## ZnAlNOF<sub>6</sub> (space group Pnma)
r2SCAN+rVV10 results
cell volume V: 465.6 Å³
number of formula units Z: 4

## C<sub>3</sub>H<sub>20</sub>N<sub>4</sub>Se<sub>10</sub> (space group Fmm2)
r2SCAN+D3(BJ) results
cell volume V: 2281 Å³
number of atoms in the cell: 148
volume per atom: 15.41 Å³